First-principles data

With r²SCAN+U, we obtain for a (211)-oriented surface of triclinic Mg3RuW4O16 (P-1, No. 2) (remark: with the H2O split) an energy change upon H2O adsorption on a metal or metalloid ion of -2.58 eV and a relative energy of adsorption ΔE_ad(CO) − ΔE_ad(H2O) at a surface metal or metalloid ion of 0.93 eV. With r²SCAN+U, we obtain for the (100) surface of TiO2 (C2/m) (on: cation) an energy change upon H2O adsorption on a metal or metalloid ion of -1.40 eV, an energy change upon NH3 adsorption on a metal or metalloid ion of -1.28 eV and a relative energy of adsorption ΔE_ad(H2O) − ΔE_ad(NH3) at a surface metal or metalloid ion of -0.12 eV.